Computed values

DFT-r2SCAN gives amorphous Co62B26Si12 alloy (remark: a learned potential made the glass; this method failed its lab check) a vibrational thermal conductivity κ_vib (300 K) of 0.87 W/mK.

DFT-r2SCAN predicts that amorphous Co57Cr30B13 alloy (remark: a learned potential made the glass; this method failed its lab check) has a vibrational thermal conductivity κ_vib (300 K) of 0.90 W/mK.

DFT-r2SCAN gives amorphous W58Co27Ta15 (remark: a learned potential made the glass; this method failed its lab check) a vibrational thermal conductivity κ_vib (300 K) of 0.55 W/mK.

DFT-r2SCAN gives amorphous Co54B26Fe20 alloy (remark: a learned potential made the glass; this method failed its lab check) a vibrational thermal conductivity κ_vib (300 K) of 0.92 W/mK.

DFT-r2SCAN gives amorphous Ga75Fe18.8Co6.2 (remark: a learned potential made the glass; this method failed its lab check) a vibrational thermal conductivity κ_vib (300 K) of 0.59 W/mK.

DFT-r2SCAN gives amorphous Fe57Ni27Ta16 alloy (remark: a learned potential made the glass; some cells are partly ordered; this method failed its lab check) a vibrational thermal conductivity κ_vib (300 K) of 0.68 W/mK.